Simulation summary

DFT-r2SCAN predicts that Sn$_2$MoZrS$_8$ (No. 12) has a lattice constant a of 12.62 Å, a lattice constant b of 7.411 Å, a lattice constant c of 7.133 Å, a density of 4.049 g/cm³, a mean distance to the nearest neighbour of 2.491 Å and a β of the conventional cell of 123.1 °.
r²SCAN+U predicts that Sr2CoTcO6 (P-1, No. 2) (remark: Some of its fitted couplings may be false, so none of these values can be relied on) has a Curie Weiss temperature of -135 K.
DFT-r2SCAN predicts that a neutral thulium vacancy in Be$_{13}$Tm (No. 226) (in the thulium-rich limit) has a unrelaxed formation energy of 5.13 eV.
DFT-r2SCAN predicts that ScPt6Sn (P4/mmm) has a unscreened plasma energy of free electrons of 3.69 eV, a least unscreened plasma energy over polarisations of 3.64 eV, a lowest plasmon of 23.14 eV, a sunlight absorbed by an opaque piece of 42 %, a daylight through a 10 nm film of 15 % and a width of hyperbolic range of 0.00 eV.